Computed values

## Tl2SCl4Br2 [I4/mmm]
HSE06 results
cell volume V: 516.5 Å³
number of formula units Z: 2

## Mn3Pd3Si2Ge [P-6]
MACE-MPA-0 (machine-learned potential) results
cell volume V: 129.5 Å³
number of formula units Z: 1

## Y4S3O4 [Amm2]
PBEsol results
cell volume V: 361.2 Å³
number of formula units Z: 2

## Al3InP4 [Amm2]
PBE results
cell volume V: 354.0 Å³
number of formula units Z: 2